Simulation summary

| crystal | space group | theory | result |
|---|---|---|---|
| Ga2 Nb1 | Pnma, #62 | r2SCAN | Bader volume averaged over Nb sites 15.9 Å^3; Bader volume averaged over Ga sites 16.2 Å^3 |
| Al1 As1 Mg1 O5 | C2/c, #15 | r2SCAN | Bader volume averaged over Mg sites 5.1 Å^3; Bader volume averaged over Al sites 3.2 Å^3; Bader volume averaged over As sites 7.7 Å^3; Bader volume averaged over O sites 14.7 Å^3 |